Computed values

Crystal	Symmetry	Theory	Remark	Result
AuPd	C2/m, monoclinic	DFT-r2SCAN	-	cell volume V 129.5 Å³; number of formula units Z 4
HgPb3STe3	Pm, monoclinic	DFT-PBEsol	-	cell volume 291.7 Å³; number of atoms in the cell 8; volume per atom 36.46 Å³
LiAgAl2Se3Te	P1	PET-MAD-S 1.6 (machine-learned potential)	-	unit cell volume 203.3 Å³; number of atoms in the cell 8
C2Ge6Si7Sn	R3m, rhombohedral	PET-OMat-S (machine-learned potential)	-	cell volume V (hexagonal axes) 944.4 Å³; number of atoms in the cell 48; volume per atom 19.68 Å³
LiC5H3O4N2·H2O	P1, triclinic	DFT-HSE06	-	volume of the conventional unit cell (18 atoms) 193.7 Å³
La2Mg4CoIr	Amm2	DFT-r2SCAN	-	conventional cell volume 369.3 Å³; number of formula units Z 2; volume per atom 23.08 Å³
Re9C	P-6m2	DFT-r2SCAN	-	cell volume V 137.6 Å³; number of atoms in the cell 10; volume per atom 13.76 Å³
Ag2LaSb2Sr	P-3m1, trigonal	DFT-HSE06	-	conventional cell volume 167.4 Å³; number of atoms in the cell 6; volume per atom 27.90 Å³
CSi	P3m1, trigonal	PET-OMat-S (machine-learned potential)	-	unit cell volume (6 atoms) 65.52 Å³
Br8CaNa2Pu	P2/m, monoclinic	r2SCAN+U	-	cell volume 400.6 Å³; number of formula units Z 1
Ir2MnZn	Fm-3m, cubic	DFT-PBEsol	not the ground state	conventional cell volume (Z = 4) 211.9 Å³
BH2Mn2NaO11Si3	P-1, triclinic	r2SCAN+U	-	conventional cell volume (Z = 2) 423.6 Å³
Ni2GeSi	Pmc21	HSE12+SOC	-	volume of the unit cell 99.14 Å³; number of atoms in the cell 8; volume per atom 12.39 Å³
AlCu5Zn4	P4/mmm, tetragonal	DFT-r2SCAN	-	unit cell volume (10 atoms) 125.2 Å³
Ni3Cu3Zn	P63/m	DFT-r2SCAN	-	unit cell volume 156.7 Å³; number of atoms in the cell 14
B15Cu16S32Tl	P-4, tetragonal	r2SCANh	-	volume of the conventional unit cell (Z = 1) 928.6 Å³; volume per atom 14.51 Å³
Sr2RhPtSi2	P-4m2	DFT-r2SCAN	-	volume of the conventional unit cell 147.9 Å³; number of formula units Z 1; volume per atom 24.65 Å³
GaSc2Se6Y3	Cm, monoclinic	MACE-MPA-0 (machine-learned potential)	-	conventional cell volume 562.7 Å³; number of atoms in the cell 24; volume per atom 23.45 Å³
CoGe2Hf2Zn	P3m1, trigonal	HISS+SOC	-	cell volume V (Z = 1) 94.54 Å³
BCLi2	P3m1, trigonal	DFT-r2SCAN	-	volume of the unit cell 80.00 Å³; number of atoms in the cell 8
Ba3K5Mo4Nb4O24	C2, monoclinic	DFT-r2SCAN	-	unit cell volume 1029 Å³; number of atoms in the cell 80; volume per atom 12.86 Å³
Mg2P2Pb	P-4m2, tetragonal	DFT (LDA)	-	conventional cell volume (Z = 1) 104.4 Å³
AgPd8Y3	R3m, rhombohedral	DFT-r2SCAN	-	conventional cell volume (hexagonal axes) 654.1 Å³; number of atoms in the cell 36
Br6Ca2Sr	P-62m, hexagonal	WC	-	unit-cell volume (9 atoms) 246.1 Å³